Simulation summary

P212121 BaSiO3(001) on I-42m Cu2ZnSiTe4(110)
functional: r2SCAN+rVV10
interface separation energy: 0.530 J/m2
shortest distance across the interface: 1.90 Å
dipole potential step across the interface: -1.44 eV

Ca2ErUO6 (space group R3)
functional: r2SCAN+U
mn* parallel to the (001) plane: 7.0 mₑ
electron effective mass me* along the c direction: 5.8 mₑ

zinc-blende ZnSe (space group F-43m), Al on Zn's site next to a vacancy of Se
functional: hybrid DFT (HSE06)
total magnetization for charge state q = +3: 0 Bohr magnetons
total magnetization for charge state q = +1: 0 Bohr magnetons

double perovskite La2MgHfO6
functional: DFT (r2SCAN)
high-frequency edge of the phonon DOS: 695 cm⁻¹
phonon band centre: 311 cm⁻¹
Debye temperature from the mean phonon frequency: 596 K
widest phononic band gap: 54 cm⁻¹
zero-point energy (ZPE): 57.8 meV/atom
specific heat capacity at constant volume cV (T = 298 K): 0.350 J/g·K